* Pt3Ir2Al in Cmmm: optB88-vdW cell volume V (24 atoms) 363.6 Å³